Simulation summary

HSE06 gives Na₂TeF₆ (P3̄1m) a computed direct gap Eg^dir of 5.41 eV, a computed SOC-corrected band gap of 5.19 eV and a computed direct band gap with SOC of 5.21 eV.
r2SCAN+U gives CaFe2O2(AsO4)2 (C2/m) a computed direct gap Eg^dir of 1.04 eV.
HSE06 predicts that AgCrTiS4 (P2/m) has a computed direct gap Eg^dir of 0.70 eV.
r2SCAN+rVV10 predicts that NpZnRbS₃ (Cmcm) has a computed direct gap Eg^dir of 1.31 eV and a computed SOC-corrected band gap of 1.12 eV.
HSE06 gives YTi2O5 (Pmmn) a computed direct gap Eg^dir of 0.52 eV.
HSE06 predicts that Ca₃Tl₂Br₈ (C2/m) has a computed direct gap Eg^dir of 5.03 eV, a computed SOC-corrected band gap of 4.59 eV and a computed direct band gap with SOC of 4.61 eV.
r2SCAN gives RbSi₂BO₆ (P2₁2₁2₁) a computed direct gap Eg^dir of 6.08 eV.
HSE06+D3 predicts that Cu₃LaS₃ (R3̄c) has a computed direct gap Eg^dir of 1.49 eV, a computed SOC-corrected band gap of 0.70 eV, a D_calc of 6.01 g/cm3 and a formation energy with respect to competing phases of 114 meV atom⁻¹.
HSE06 gives alpha-Na₂B₄O₇ a computed direct gap Eg^dir of 6.40 eV.
HSE06 gives AmRb₂Br₆ (C2/m) a computed direct gap Eg^dir of 1.16 eV.
HSE06 gives Sr2FeAlO6 (Fm-3m) a computed direct gap Eg^dir of 0.95 eV.
HSE06 predicts that RaPH (R3m) has a computed direct gap Eg^dir of 1.98 eV, a computed SOC-corrected band gap of 1.61 eV and a computed direct band gap with SOC of 1.78 eV.
HSE06 predicts that C₁₆H₁₄Cl₂Cu₂N₂O₂ (P2₁/c) has a computed direct gap Eg^dir of 2.80 eV and a computed SOC-corrected band gap of 2.79 eV.
HSE06 predicts that MnLi₄Te₃ (P3̄m1) has a computed direct gap Eg^dir of 2.57 eV.
HSE06 predicts that CrBi₂Na₃Se₆ (C2/m) has a computed direct gap Eg^dir of 1.50 eV and a computed SOC-corrected band gap of 1.35 eV.
HSE06 gives Ag2RhF6 (P42/mnm) a computed direct gap Eg^dir of 0.96 eV.
HSE06 gives MnMg₃Te₄ (I4̄2m) a computed direct gap Eg^dir of 3.16 eV.
HSE06 predicts that Ba₂SiO₂S₂ (P2₁/m) has a computed direct gap Eg^dir of 4.33 eV and a computed SOC-corrected band gap of 4.33 eV.
HSE06 predicts that Na3VO4·3H2O (R3) has a computed direct gap Eg^dir of 5.73 eV and a computed SOC-corrected band gap of 5.71 eV.
HSE06 gives CuHPO₄ (R3̄) a computed direct gap Eg^dir of 4.22 eV.
HSE06 gives Pb2TiO(SeO3)2ClF (P21) a computed direct gap Eg^dir of 3.82 eV, a computed SOC-corrected band gap of 3.73 eV and a computed direct band gap with SOC of 3.82 eV. Experimentally, it has a band gap of 3.34 eV (monoclinic).
r2SCAN predicts that CsNaSeF6 (P312) has a computed direct gap Eg^dir of 4.91 eV.
HSE06 predicts that Mn₃Cs₆Cl₁₄ (P3) has a computed direct gap Eg^dir of 1.25 eV.
HSE06 gives C₃H₄CdIN₃S (P2₁/c) a computed direct gap Eg^dir of 4.67 eV, a computed SOC-corrected band gap of 4.61 eV and a computed direct band gap with SOC of 4.61 eV.